Computed values

| Formula | Symmetry | Method | Light transmittance τ_v of a 10 nm layer [%] | Bandwidth of hyperbolic dispersion [eV] | Mean interband ε″ (800–2500 nm) |
|---|---|---|---|---|---|
| trigonal La2AsBr2 | P-3m1 | r2SCAN+rVV10 | 79 | 0.96 | 0.87 |
| hexagonal FrZn3F9 | P6/mmm | r²SCAN | 92 | 0.00 | 2.8 |